DFT results

r²SCAN run on Mg8PtGe2 [C2/m] finished: permittivity at 633 nm (ε1) = 2.7, permittivity at 633 nm (ε2) = 29
r²SCAN run on Ni4InSi [Pmc21] finished: permittivity at 633 nm (ε1) = -5.1, permittivity at 633 nm (ε2) = 17
r²SCAN run on CuGe2Sc2 [No. 127] finished: permittivity at 633 nm (ε1) = 4.8, permittivity at 633 nm (ε2) = 17
r²SCAN run on CaNi4Si2 [No. 140] finished: permittivity at 633 nm (ε1) = -5.8, permittivity at 633 nm (ε2) = 11